Calculated properties

- Li2PdGe (space group F-43m), wavelength: 633, thickness: 10: GGA-PBEsol color coordinate a* -6, b* value 47, C* value in CIELAB colour space 47, solar absorptance of a flat surface 21 %, visible light transmittance of a film 10 nm thick 71 %, width of the hyperbolic energy window 0.00 eV
- BaAgO2 (space group P4/mmm), wavelength: 633, thickness: 200: GGA-PBEsol color coordinate a* 21, b* value 8, C* value in CIELAB colour space 22, solar absorptance of a flat surface 57 %, width of the hyperbolic energy window 1.59 eV
- Li<sub>2</sub>Mg<sub>4</sub>Hf<sub>9</sub>N<sub>14</sub> (space group P-3m1), wavelength: 633, thickness: 10: r²SCAN color coordinate a* 36, b* value 1, C* value in CIELAB colour space 36, solar absorptance of a flat surface 47 %, visible light transmittance of a film 10 nm thick 94 %, width of the hyperbolic energy window 0.25 eV